Simulation summary

band alignment in G0W0 (on r²SCAN's bands) predicts that the (100) surface of defect chalcopyrite ZnGa2S4 in I-4 (remark: about 0.6 eV less on a face of like energy) has a surface ionisation potential of the most stable crystal face from one-shot GW of 8.37 eV and an E_vac − E_CBM (G_0W_0) of 4.35 eV.